DFT results

| formula | symmetry | functional | result |
|---|---|---|---|
| Na3Ag3NiF8 | R-3m | r²SCAN+U | NV (300 K) 6.8e+20 cm^-3; VB1–VB2 splitting in the spin channel of the VBM 0.00 eV; depth of the opposite-spin valence-band top below the VBM 0.03 eV |
| cubic NiCo₄Hf | F4̄3m, cubic | r2SCAN | cell volume per atom 12 Å³/atom |